Computed values

formula & space group & system & theory & remark & result \\
\hline
orthorhombic HfTaMo & #38 & - & r2SCAN & - & ω$_{p}$ 3.69 eV; √⟨v_F²⟩ 3.28 ×10⁵ m/s; ρ·λ 13.2 ×10⁻¹⁶ Ω m²; minimum unscreened plasma frequency 1.84 eV; maximum Drude plasma frequency 4.34 eV; resistivity × MFP along the best axis 9.67 ×10⁻¹⁶ Ω m² \\
hexagonal LiAgSe & #194 & - & PBEsol & - & lowest optical phonon frequency at Γ (imaginary shown as negative) -81.61 cm⁻¹ \\
tetragonal CsKOsO$_{4}$ & #82 & at the lattice parameters of CsRbOsO$_{4}$ & HSE06 & - & theoretical minimum direct band gap 2.589 eV \\
orthorhombic WP$_{2}$ & - & mobile electrons & HSE06 + spin-orbit coupling & - & peak τ-scaled power factor σS²/τ at 300 K 0.023 ×10¹⁰ W/(m K² s); peak τ-scaled power factor σS²/τ at 600 K 0.46 ×10¹⁰ W/(m K² s); peak τ-scaled power factor σS²/τ at 900 K 1.5 ×10¹⁰ W/(m K² s) \\
cubic Lu$_{2}$Si$_{2}$O$_{7}$ & #227 & - & r2SCAN & - & static dielectric constant 17.2 \\
Er3Si5 on InGaP2(001) & - & - & r2SCAN with HSE06 band edges & this method failed a lab check: a barrier's change between two contacts on one III–V crystal; this method failed a lab check: a barrier's change between two nitrides or other such compounds on Si or Ge; 4f levels left out & n-SBH 0.427 eV; p-SBH 1.31 eV \\
CaWO$_{4}$ (112)–Cr (110) interface & - & - & r2SCAN+rVV10 & - & separation between the metal and substrate slabs 1.29 angstrom \\
orthorhombic Sr$_{2}$BiS$_{4}$ & #55 & - & r2SCAN+rVV10 & - & shortest Bi–S bond length 2.67 angstrom; shortest Sr–S bond length 2.96 angstrom \\
cubic Hf$_{3}$TaN & #221 & - & r2SCAN & - & theoretical energy gap including spin-orbit interaction 0.00 eV \\
monoclinic ScGe$_{2}$GaSeS$_{4}$ & #8 & - & PBEsol & - & lowest optical phonon frequency at Γ (imaginary shown as negative) -96.95 cm⁻¹ \\
CuOsF6 & P-1 & - & r2SCAN+U & - & average Cu Bader charge 1.37 e; average Os Bader charge 2.46 e; average F Bader charge -0.64 e \\
cubic Ti$_{3}$NbN$_{4}$ & #221 & niobium–titanium anti-site defect pair, charge: 0 & r2SCAN & - & E$_{f}$ (close antisite pair) -0.13 eV \\